crystal & symmetry & case & measured & method & remark & result \\
\hline
orthorhombic Y$_4$AgInO & Cmcm, no. 63 & - & - & r²SCAN & - & C$_{abs}$/V of a small sphere in water (400–700 nm) 23 μm²/μm³; C$_{abs}$/V of a small sphere in water (700–1350 nm) 4.8 μm²/μm³ \\
orthorhombic YNi$_2$Zn$_{10}$ & Cmcm, no. 63 & - & - & r²SCAN & - & PDOS(E$_F$) of yttrium 4d orbitals per eV per atom of Y 1.09; PDOS(E$_F$) of nickel 3d orbitals per eV per atom of Ni 0.56; PDOS(E$_F$) of zinc 3d orbitals per eV per atom of Zn 0.010 \\
orthorhombic Zn$_2$N & Pnnm, no. 58 & in the Co$_2$N lattice & - & revTPSS & - & DOS near E$_F$ (about ±0.2 eV) 0.344 states/eV per atom \\
tetragonal ScGa & I4$_1$/amd, no. 141 & - & - & r²SCAN & - & ε$_2$^inter(0.5 eV) 44; ε$_2$^inter(0.75 eV) 24; ε$_2$^inter(1 eV) 24; ε$_2$^inter(1.25 eV) 31; ε$_2$^inter(1.5 eV) 25; ε$_2$^inter(2 eV) 14 \\
Pd8InP2 & C2/m & - & - & r²SCAN & metallic, and in good metals electrons carry most of the heat & bulk/shear modulus ratio 4.36; P-wave velocity V$_P$ 4.59 km/s; transverse wave speed c$_T$ 1.92 km/s; average acoustic velocity 2.18 km/s; Debye temp. 261 K; minimal lattice thermal conductivity (k$_{min}$) 0.76 W/(m K) \\
monoclinic SrBr$_2$·2H$_2$O & C2/m, no. 12 & - & - & HSE & - & calculated band gap 5.73 eV \\
MgAlBO4 & Pnma & electrons & - & HSE06 + SOC & - & thermoelectric power (TEP) at room temperature with doping of 1e+18 per cubic centimetre -394 μV/K; thermoelectric power (TEP) at room temperature with doping of 1e+19 per cubic centimetre -205 μV/K; thermoelectric power (TEP) at room temperature with doping of 1e+20 per cubic centimetre -63 μV/K \\
orthorhombic Ca$_{12}$MgAg$_5$ & Immm, no. 71 & - & - & r²SCAN & - & ρλ along the worst axis 25.3 ×10⁻¹⁶ Ω m² \\
Na3LiPa2Se6 & C2/m & - & - & r2SCAN+rVV10 & - & lithium electric field gradient (V$_{zz}$) 0.016 ×10²¹ V/m²; (V$_{xx}$ − V$_{yy}$)/V$_{zz}$ at the Li site 0.17; Li quadrupolar coupling magnitude 0.015 MHz; highest Li NQR frequency 0.008 MHz \\
hexagonal ZrTiCSe & P$\bar{6}$m2, no. 187 & - & - & r²SCAN & - & plasma frequency ω$_p$ 2.59 eV; RMS Fermi velocity 4.05 ×10⁵ m/s; λ × ρ$_0$ 35.0 ×10⁻¹⁶ Ω m²; min. plasma freq. 2.06 eV; maximum plasma frequency 2.81 eV; best-axis ρλ 29.0 ×10⁻¹⁶ Ω m² \\
LaTaO4 & Pca21 & - & - & r²SCAN & - & shear elastic modulus 68.3 GPa; E-modulus 177 GPa \\
Ti3Nb2In2 & C2/m & - & - & r²SCAN & - & niobium electric field gradient (V$_{zz}$) 3.61 ×10²¹ V/m²; (V$_{xx}$ − V$_{yy}$)/V$_{zz}$ at the Nb site 0.06; Nb quadrupolar coupling magnitude 27.9 MHz; highest Nb NQR frequency 4.65 MHz; indium electric field gradient (V$_{zz}$) -5.15 ×10²¹ V/m²; (V$_{xx}$ − V$_{yy}$)/V$_{zz}$ at the In site 0.06 \\
orthorhombic BaZnAl & Cmcm, no. 63 & - & - & r2SCAN+rVV10 & - & Zn quadrupolar coupling magnitude 6.43 MHz; highest Zn NQR frequency 1.92 MHz; aluminum electric field gradient (V$_{zz}$) -0.95 ×10²¹ V/m²; (V$_{xx}$ − V$_{yy}$)/V$_{zz}$ at the Al site 0.07; Al quadrupolar coupling magnitude 3.36 MHz; highest Al NQR frequency 1.01 MHz \\
IrSbSe4 & C2/m & holes & - & r2SCAN + SOC & The undoped crystal's own electrons and holes change the coefficient by 10 μV/K or more up to 10¹⁸ per cm³ at 600 K and up to 10¹⁹ at 900 K, and the second set's often at heavier doping and lower temperature too. Those values hang on the gap, and on giving electrons and holes the same relaxation time. r2SCAN usually makes a gap too narrow. HSE06 gives these bands a gap of 0.95 eV & peak relaxation-time-normalized power factor at room temperature with S at least 100 μV K⁻¹ in absolute value 7.2 ×10¹⁰ W/(m K² s) \\
tetragonal In$_2$SbP & I$\bar{4}$2d, no. 122 & - & - & r2SCAN+rVV10 & - & E$_{hull}$ 22 meV per atom; cohesive energy of the solid 3.16 eV atom⁻¹; mass density 5.35 g/cm³; formation energy with SOC -0.256 eV atom⁻¹ \\
trigonal KPuSnF$_6$ & P3, no. 143 & - & - & r2SCAN+U & - & E$_{hull}$ 62 meV per atom; mass density 6.17 g/cm³ \\
tetragonal Sc$_4$Mg$_3$ & I4/mmm, no. 139 & - & - & r²SCAN & - & average partial charge on magnesium by Bader partitioning -0.47 e \\
orthorhombic Sc$_5$TiRu$_6$ & Immm, no. 71 & - & - & r²SCAN & - & reflectance (λ = 450 nm) 47 %; reflectance (λ = 550 nm) 45 %; reflectance (λ = 633 nm) 41 %; reflectance (λ = 650 nm) 39 % \\
Zr6W & R-3 & - & - & PET-OMAD-S (machine-learned potential) & without LO-TO splitting & highest optical phonon frequency at Γ 175 cm^-1 \\
tetragonal Cu$_2$HgSiTe$_4$ & I$\bar{4}$2m, no. 121 & - & - & HSE06+D3 & - & formation energy per atom -0.16 eV atom⁻¹ \\
β-magnesium dichloride & - & temp. 600 K & - & r2SCAN+rVV10 & - & size of cubic forces relative to harmonic forces in per cent for classical thermal motion 28; four-phonon percentage of the total scattering rate of heat-carrying phonons 15; off-diagonal contribution to lattice thermal conductivity in percent 5 \\
YAlO3 & Pnma & Al on Y's site & - & r2SCAN with HSE06 band edges & - & number of unpaired electrons in the +2 charge state 0.00; number of unpaired electrons in the +1 charge state 1; number of unpaired electrons in the 0 charge state 0.00; number of unpaired electrons in the -1 charge state 1; number of unpaired electrons in the -2 charge state 0.00 \\
hexagonal Cs$_6$K$_7$ & P6$_3$/mmc, no. 194 & (10$\bar{1}$4) surface plane & - & r2SCAN+rVV10 & - & specific surface energy 0.12 J m⁻² \\
cubic Zn$_8$Se$_7$S & F$\bar{4}$3m, no. 216 & interstitial sulfur, Δμ at the growth limit of lowest defect ΔH$_f$ & - & r2SCAN with HSE06 band edges & - & formation energy in the +1 charge state with the Fermi level at the valence band maximum 1.74 eV; formation energy in the 0 charge state with the Fermi level at the valence band maximum 2.05 eV; formation energy in the -1 charge state with the Fermi level at the valence band maximum 5.46 eV; formation energy in the -2 charge state with the Fermi level at the valence band maximum 7.31 eV \\
monoclinic PdSe$_2$Cl$_2$ & C2/m, no. 12 & - & - & r2SCAN+rVV10 & - & conduction-band effective mass 1.30 m0 \\
tetragonal Cu$_{10}$Mn$_2$Sb$_4$S$_{13}$ & I$\bar{4}$2m, no. 121 & - & - & r²SCAN & - & m$_e$* (∥ ab) 0.68 m0; electron effective mass along c 2.7 m0 \\
triclinic C$_{14}$H$_{16}$CuN$_8$O$_{10}$ & P$\bar{1}$, no. 2 & - & - & r2SCAN+rVV10 shifted to the HSE06 gap & - & refractive index at 589 nm for light polarized at 24° to b 1.52; n (λ = 589 nm, E at 41° to a) 1.77; n (λ = 589 nm, E at 36° to c) 1.80 \\
CuInSe2 & I-42m & - & CuInSe2 (chalcopyrite, I-42d): bulk modulus = 48 GPa & r2SCAN+rVV10 & - & bulk modulus K 27 GPa \\
rhombohedral NiRhAl$_2$ & R3m, no. 160 & - & - & GGA-PBEsol & without LO-TO splitting & highest optical phonon frequency at Γ 385 cm^-1 \\
Nb2PSe10 & P21212 & - & - & r2SCAN+rVV10 & - & E$_{hull}$ 0.0 meV per atom; cohesive energy of the solid 3.91 eV atom⁻¹; mass density 4.52 g/cm³ \\
rubidium manganese fluoride (110) (Pm$\bar{3}$m) on a calcium zirconate (001) (Pnma) substrate & - & - & - & r2SCAN+rVV10 with HSE06 band edges & - & valence band offset (RbMnF$_3$ relative to CaZrO$_3$) 0.43 eV; conduction band offset (RbMnF$_3$ relative to CaZrO$_3$) 0.29 eV \\
monoclinic Ta$_4$Pd$_3$Se$_{16}$ & C2/m, no. 12 & - & - & r2SCAN+rVV10 & - & calculated E$_g$^SOC 0.00 eV \\